Simulation summary

With r²SCAN + SOC, we obtain for n-type conduction in CaAg₂SiTe₄ [No. 121] a Seebeck coefficient α for a doping density of 1e+18/cm³ at 600 K of -611 uV/K, a Seebeck coefficient α for a doping density of 1e+19/cm³ at 600 K of -414 uV/K, a Seebeck coefficient α for a doping density of 1e+20/cm³ at 600 K of -225 uV/K and a Seebeck coefficient α for a doping density of 1e+21/cm³ at 600 K of -87 uV/K. Calculations on n-type conduction in Ag₂MgInF₇ [No. 74] with r²SCAN + SOC yield a Seebeck coefficient α for a doping density of 1e+18/cm³ at 600 K of -500 uV/K, a Seebeck coefficient α for a doping density of 1e+19/cm³ at 600 K of -304 uV/K and a Seebeck coefficient α for a doping density of 1e+20/cm³ at 600 K of -128 uV/K. Calculations on holes in AlSiSe₃ [No. 162] with HSE06 + SOC yield a Seebeck coefficient α for a doping density of 1e+18/cm³ at 600 K of 727 uV/K, a Seebeck coefficient α for a doping density of 1e+19/cm³ at 600 K of 528 uV/K, a Seebeck coefficient α for a doping density of 1e+20/cm³ at 600 K of 330 uV/K and a Seebeck coefficient α for a doping density of 1e+21/cm³ at 600 K of 130 uV/K. Calculations on n-type conduction in AgInP₂Se₆ [No. 163] with r²SCAN + SOC (remark: The undoped crystal's own electrons and holes change the coefficient by 10 μV/K or more up to 10¹⁸ per cm³ at 900 K, and the second set's often at heavier doping and lower temperature too. Those values hang on the gap, and on giving electrons and holes the same relaxation time. r2SCAN usually makes a gap too narrow. HSE06 gives these bands a gap of 1.42 eV) yield a Seebeck coefficient α for a doping density of 1e+18/cm³ at 600 K of -394 uV/K, a Seebeck coefficient α for a doping density of 1e+19/cm³ at 600 K of -205 uV/K and a Seebeck coefficient α for a doping density of 1e+20/cm³ at 600 K of -75 uV/K. Calculations on holes in alpha-SnS with HSE06 + SOC yield a Seebeck coefficient α for a doping density of 1e+18/cm³ at 600 K of 594 uV/K, a Seebeck coefficient α for a doping density of 1e+19/cm³ at 600 K of 397 uV/K, a Seebeck coefficient α for a doping density of 1e+20/cm³ at 600 K of 205 uV/K and a Seebeck coefficient α for a doping density of 1e+21/cm³ at 600 K of 65 uV/K. With r²SCAN + SOC, we obtain for holes in MgGaAlTe3Se [P1] a Seebeck coefficient α for a doping density of 1e+18/cm³ at 600 K of 647 uV/K, a Seebeck coefficient α for a doping density of 1e+19/cm³ at 600 K of 450 uV/K, a Seebeck coefficient α for a doping density of 1e+20/cm³ at 600 K of 266 uV/K and a Seebeck coefficient α for a doping density of 1e+21/cm³ at 600 K of 121 uV/K. Calculations on electrons in X2-Lu2SiO5 [C2/c] with r²SCAN + SOC yield a Seebeck coefficient α for a doping density of 1e+18/cm³ at 600 K of -488 uV/K, a Seebeck coefficient α for a doping density of 1e+19/cm³ at 600 K of -292 uV/K and a Seebeck coefficient α for a doping density of 1e+20/cm³ at 600 K of -120 uV/K. With r²SCAN + SOC, we obtain for holes in Cu(C4H4N2)(SCN) [P21] a Seebeck coefficient α for a doping density of 1e+18/cm³ at 600 K of 745 uV/K, a Seebeck coefficient α for a doping density of 1e+19/cm³ at 600 K of 546 uV/K, a Seebeck coefficient α for a doping density of 1e+20/cm³ at 600 K of 348 uV/K and a Seebeck coefficient α for a doping density of 1e+21/cm³ at 600 K of 149 uV/K.